DFT results

According to r2SCAN meta-GGA, Sr2Ir3ZnSn4 [P-4m2] has a dip position in the reflection spectrum of 620 nm and a reflectance at the dip of 52 %. At the r2SCAN meta-GGA level, Li3TcH6 [Pnnm] shows a dip position in the reflection spectrum of 450 nm and a reflectance at the dip of 19 %. At the r2SCAN meta-GGA level, SrCu2P2 [P4/nmm] shows a dip position in the reflection spectrum of 530 nm and a reflectance at the dip of 23 %. According to r2SCAN meta-GGA, NbPd2Al3 [P4/mmm] has a dip position in the reflection spectrum of 430 nm and a reflectance at the dip of 44 %. According to r2SCAN meta-GGA, TiPt3 [Pmmn] has a dip position in the reflection spectrum of 680 nm and a reflectance at the dip of 55 %. According to r2SCAN meta-GGA, YRh₂ [P6₃/mmc] has a dip position in the reflection spectrum of 460 nm and a reflectance at the dip of 58 %. According to r2SCAN+rVV10, Ac4NiRhBr2 [P2/m] has a dip position in the reflection spectrum of 550 nm and a reflectance at the dip of 30 %. According to r2SCAN meta-GGA, Mg₂CuIn [Amm2] has a dip position in the reflection spectrum of 530 nm and a reflectance at the dip of 73 %. According to r2SCAN meta-GGA, Mg₂RhSi₂ [C2/m] has a dip position in the reflection spectrum of 550 nm and a reflectance at the dip of 44 %. At the r2SCAN meta-GGA level, Ca₃Mg₂In₄ [C2/m] shows a dip position in the reflection spectrum of 400 nm and a reflectance at the dip of 57 %. According to r2SCAN meta-GGA, Chevrel-phase TbMo₆S₈ has a dip position in the reflection spectrum of 460 nm and a reflectance at the dip of 40 %. According to r2SCAN meta-GGA, Mg2Ni3Si2 [Pmma] has a dip position in the reflection spectrum of 400 nm and a reflectance at the dip of 40 %. According to r2SCAN+rVV10, LaSbTe [P4/nmm] has a dip position in the reflection spectrum of 590 nm and a reflectance at the dip of 24 %. According to r2SCAN meta-GGA, Ba2SrAu6 [P6/mmm] has a dip position in the reflection spectrum of 420 nm and a reflectance at the dip of 29 %. According to r2SCAN meta-GGA, Sc₃Pt₂Zn [P-3m1] has a dip position in the reflection spectrum of 440 nm and a reflectance at the dip of 24 %. At the r2SCAN meta-GGA level, EuNbO₃ [Imma] shows a dip position in the reflection spectrum of 460 nm and a reflectance at the dip of 4 %. At the r2SCAN meta-GGA level, CrFe₂ [I4/mmm] shows a dip position in the reflection spectrum of 630 nm and a reflectance at the dip of 52 %. According to r2SCAN meta-GGA, Sc₂RhIr [P4/mmm] has a dip position in the reflection spectrum of 410 nm and a reflectance at the dip of 28 %. According to r2SCAN meta-GGA, Sc₆TeSe₃S₂ [C2/m] has a dip position in the reflection spectrum of 460 nm and a reflectance at the dip of 12 %. At the r2SCAN+U level, La₂Fe₂O₇ [Fd-3m] shows a dip position in the reflection spectrum of 740 nm and a reflectance at the dip of 12 %. According to r2SCAN meta-GGA, LaPdAuSn [P-6m2] has a dip position in the reflection spectrum of 450 nm and a reflectance at the dip of 35 %. At the r2SCAN meta-GGA level, Ba2ScPd3As4 [P-4m2] shows a dip position in the reflection spectrum of 580 nm and a reflectance at the dip of 33 %. At the r2SCAN meta-GGA level, Ni₂AgSi₄ [R-3m] shows a dip position in the reflection spectrum of 690 nm and a reflectance at the dip of 44 %. According to r2SCAN meta-GGA, PrTl [Pm-3m] has a dip position in the reflection spectrum of 390 nm and a reflectance at the dip of 47 %.